{"formula": "Ca3La3AlGa2Si3", "sg": "C2, #5", "xc": "r²SCAN+SOC", "cell volume (Z = 2) [Å³]": 631.2}
{"formula": "LuNiF6", "sg": "R-3, #148", "xc": "DFT-PBEsol", "cell volume (hexagonal axes) [Å³]": 335.6, "number of atoms in the cell": 24}
{"formula": "Y2AgO4", "sg": "I4/mmm", "xc": "MACE-MPA-0 (machine-learned potential)", "volume of the conventional unit cell [Å³]": 191.5, "number of atoms in the cell": 14, "volume per atom [Å³]": 13.68}
{"formula": "SrCd2P2", "sg": "P-3m1, #164", "xc": "PET-MAD-S 1.6+D3(BJ) (machine-learned potential)", "unit cell volume (Z = 1) [Å³]": 117.3, "volume per atom [Å³]": 23.46}
{"formula": "Li3Co4O8", "sg": "P-3m1, #164", "xc": "DFT (r2SCAN)", "unit cell volume (15 atoms) [Å³]": 125.0}
{"formula": "Hf4MnRh3", "sg": "P4/mmm, #123", "xc": "DFT-PBEsol", "volume of the conventional unit cell (Z = 1) [Å³]": 131.4}
{"formula": "Zr2Al4C5", "sg": "R-3m, #166", "xc": "r²SCAN+D4", "unit cell volume (hexagonal axes) [Å³]": 394.3, "number of formula units Z": 3}
{"formula": "TaTc2As", "sg": "Fm-3m, #225", "xc": "DFT (r2SCAN)", "unit cell volume [Å³]": 238.7, "number of atoms in the cell": 16}
{"formula": "Co4P6N12O", "sg": "I-43m", "xc": "DFT-PBEsol", "remark": "not the ground state", "unit cell volume [Å³]": 506.3, "number of formula units Z": 2, "volume per atom [Å³]": 11.01}
{"formula": "La4GeP2Se", "sg": "P-1, #2", "xc": "PET-OMat-S (machine-learned potential)", "volume of the conventional unit cell (16 atoms) [Å³]": 458.6, "volume per atom [Å³]": 28.66}
{"formula": "ordered Sc0.5Ga0.5N", "sg": "Pmn21, #31", "xc": "DFT (r2SCAN)", "unit cell volume (8 atoms) [Å³]": 102.8}
{"formula": "Zr5Li", "sg": "P4/mmm, #123", "xc": "DFT (r2SCAN)", "conventional cell volume [Å³]": 134.7, "number of atoms in the cell": 6}
{"formula": "BaSrZr2O6", "sg": "P4/mmm, #123", "xc": "DFT-PBEsol", "volume of the conventional unit cell (10 atoms) [Å³]": 143.8, "volume per atom [Å³]": 14.38}
{"formula": "ScZrNi2", "sg": "Amm2, #38", "xc": "DFT (r2SCAN)", "volume of the conventional unit cell [Å³]": 131.1, "number of atoms in the cell": 8}
{"formula": "Li3AlP2", "sg": "P-4m2, #115", "xc": "r²SCAN+rVV10", "unit cell volume [Å³]": 95.10, "number of atoms in the cell": 6}
{"formula": "Cd2Hg2STe3", "sg": "Pm, #6", "xc": "PBE+D3(BJ)", "volume of the conventional unit cell [Å³]": 259.1, "number of formula units Z": 1, "volume per atom [Å³]": 32.38}